According to DFT-PBE, Ga₃P₂As (space group #156) has a unit cell volume (Z = 1) of 132.9 Å³ and a volume per atom of 22.16 Å³. According to DFT-PBEsol, B₆PAs₃Sb₂ (space group #156) has a unit cell volume (Z = 1) of 175.0 Å³. According to DFT-r2SCAN, Zr₃SiO₈ (space group #47) has a unit cell volume of 123.2 Å³ and a number of formula units Z of 1. At the r2SCAN+rVV10 level, zirconium selenide (ZrSe₅) (space group #63) shows a unit cell volume of 631.9 Å³, a number of formula units Z of 4 and a volume per atom of 26.33 Å³. At the DFT-PBEsol level, the Fe-Co-Pt-Ni compound FeCo₂Pt₄Ni (space group #10) shows a unit cell volume (8 atoms) of 104.2 Å³ and a volume per atom of 13.02 Å³. At the DFT-PBE level, ordered Cd₀.₅Zn₀.₅O (space group #21) shows a unit cell volume of 115.4 Å³ and a number of atoms in the cell of 8. According to r2SCAN+rVV10, nevskite (bismuth monoselenide) has a unit cell volume (12 atoms) of 360.6 Å³. At the MACE-MPA-0 (machine-learned potential) level, Al2NP (space group R3m) shows a unit cell volume (hexagonal axes) of 181.9 Å³ and a number of formula units Z of 3.